Simulation summary

When FeO₃V (R32) is calculated with r2SCAN+U, the unit cell volume (hexagonal axes) is 305.4 Å³ and the number of formula units Z is 6.